Computed values

r²SCAN gives Zn3(BO3)(PO4) in Cm a magnetic moment of 0.00 μB per formula unit.